Calculated properties

Ca<sub>2</sub>YCu<sub>2</sub>Al<sub>7</sub> (R-3m) by DFT (r2SCAN) => plasma frequency 4.10 eV, square root of the mean-square Fermi velocity 5.78 ×10⁵ m/s, product of electrical resistivity ρ and carrier mean free path λ 17.9 ×10⁻¹⁶ Ω m², lowest free-carrier plasma energy 3.16 eV, maximum plasma frequency 4.50 eV, ρλ product along the best axis 14.9 ×10⁻¹⁶ Ω m²
DyPdSb (P6<sub>3</sub>mc) by DFT (r2SCAN) => plasma frequency 1.13 eV, square root of the mean-square Fermi velocity 3.49 ×10⁵ m/s, product of electrical resistivity ρ and carrier mean free path λ 192 ×10⁻¹⁶ Ω m², lowest free-carrier plasma energy 0.86 eV, maximum plasma frequency 1.24 eV, ρλ product along the best axis 184 ×10⁻¹⁶ Ω m²